DFT results

Crystal  Symmetry  System  Theory  min. optical phonon freq. at Γ (imag. as negative) [cm^-1]  Direction-averaged optical dielectric constant  Direction-averaged n(0)  Refractive index difference ne − no
SrPtTeO₆  #149  (0001)-plane biaxial strain: -3%  PBEsol  123.0  4.305  2.075  -0.371